Calculated properties

[SevenNet-0 (machine-learned potential)] tetragonal Zr-Ag compound Zr2Ag3 [I4/mmm, no. 139]: conventional cell volume = 198.6 Å³, number of formula units Z = 2, volume per atom = 19.86 Å³
[r2SCAN+rVV10] zincospiroffite (Zn2Te3O8): cell volume V = 748.3 Å³, number of formula units Z = 4
[GGA-PBEsol] Nb3Te4 [P63/m]: cell volume = 353.4 Å³, number of atoms in the cell = 14
[r2SCAN+U] monoclinic Li5CuCo3Si3O12 [Pc, no. 7]: conventional cell volume = 495.4 Å³, number of atoms in the cell = 48, volume per atom = 10.32 Å³
[r2SCAN+rVV10] In6Ga2SeS7 [R3m]: unit cell volume (hexagonal axes) = 1231 Å³, number of formula units Z = 3
[r²SCAN] cubic sodium lanthanum ruthenium hydride NaLaRuH6 [F-43m, no. 216]: volume of the conventional unit cell (Z = 4) = 387.8 Å³
[r2SCAN+U+rVV10] rhombohedral thallium silver chromium iodide Tl2AgCrI6 [R3, no. 146]: cell volume (hexagonal axes, Z = 3) = 1075 Å³
[HSE06+D3] orthorhombic sodium tin iodide NaSnI3 [Cmc21, no. 36]: volume of the unit cell (20 atoms) = 734.4 Å³
[HSE06] LBO (LBO): cell volume V (36 atoms) = 321.5 Å³, volume per atom = 8.930 Å³
[BLYP] cubic tantalum(IV) carbide: unit cell volume (8 atoms) = 93.10 Å³
[r²SCAN] tetragonal nickel aluminum selenide Ni5AlSe [P4/mmm, no. 123]: cell volume (7 atoms) = 84.28 Å³
[GGA-PBEsol] HgZnS2 [P63mc]: unit-cell volume = 177.6 Å³, number of formula units Z = 2